## AlZn8Mg3 [#160]
r2SCAN meta-GGA results
B0: 76 GPa

## CsGeTaS5(100) surface [#2], 13.2 Å thick film
SG4 results
VBM depth below vacuum: 5.11 eV

## Mg4AuTl [I422]
DFT (PBEsol) results
lowest zone-center optical phonon frequency (negative if imaginary): 49.24 1/cm

## Pt4VNb [#47]
r2SCAN meta-GGA results
abs(m_spin) on V (SOC): 1.24 μB